At the r2SCAN+rVV10 level, 1T-TiSeS (space group P3m1) shows a density of 4.25 g/cm³, an energy above competing phases of -3 meV/atom, a cohesive energy of 4.98 eV/atom and a states at Fermi level of 0.11 per eV per atom.

According to r²SCAN, LaYSe2 (space group P4/mmm, No. 123) has a density of states within about 0.4 eV of the Fermi level of 0.521 states/eV per atom and a highest zone-centre vibration of the computed cell of 204.5 cm⁻¹.

According to self-consistent phonons (a learned potential corrected by r2SCAN+rVV10, on DFT's structure as the potential relaxed it when warm), cubic caesium antimonide (space group Fm-3m, No. 225) (temperature: 300) has a lowest static frequency in the superlattice at 300 K by SCPH in a potential corrected to r2SCAN of -3 cm⁻¹, a static frequency of the softest mode that doubles the cell at 300 K by SCPH in a potential corrected to r2SCAN of -3 cm⁻¹, a static frequency of the lowest optical mode at Γ at 300 K by SCPH in a potential corrected to r2SCAN of 46 cm⁻¹, a static frequency of the lowest optical mode at Γ, if it's polar, at 300 K by SCPH in a potential corrected to r2SCAN of 46 cm⁻¹, an anharmonicity σ at 300 K by SCPH as relaxed by a learned potential corrected to r2SCAN+rVV10 of 0.54 and a volume at 300 K by SCPH in a potential corrected to r2SCAN of 48.57 Å³ per atom.

According to r²SCAN, VMnSb2 (space group P-3m1, No. 164) has a volume of 21.2 Å³/atom.